DFT results

Calculations on Ba₃TiP₃ (Cmce) with r2SCAN+rVV10 yield an E_hull of 34 meV/atom, a cohesive energy (E_coh) of 4.45 eV atom⁻¹, a total density of states (TDOS) at EF of 0.49 per eV per atom, an unenhanced Sommerfeld coefficient γ of 8.12 mJ/(mol K²) and a calculated density of 4.29 g cm⁻³. With PBEsol+DMFT, we obtain for Ni₉GaGe₂ (P-3m1) a linear specific heat coefficient γ of 43.18 mJ/(mol K²).